Calculated properties

r2SCAN meta-GGA gives La7Zr (Fm-3m) a volume of the unit cell (32 atoms) of 1108 Å³ and a volume per atom of 34.64 Å³.
MACE-MPA-0 (machine-learned potential) predicts that trigonal Zn2STe (P3m1, #156) has a volume of the unit cell of 99.18 Å³ and a number of formula units Z of 1.
revTPSS predicts that La3NiIr2P3 (I41md) has a volume of the unit cell (36 atoms) of 709.2 Å³.
r2SCAN meta-GGA gives hexagonal KAu (P63/mmc, #194) a volume of the unit cell (Z = 2) of 147.3 Å³ and a volume per atom of 36.83 Å³.